At the r²SCAN+rVV10 level, zirconium(IV) molybdate (P3̄1c, no. 163) shows a monolayer strain on release from the crystal of -1.6 %, a basal spacing of the crystal of 5.70 Å and a shortest interlayer contact distance d_min of 2.88 Å.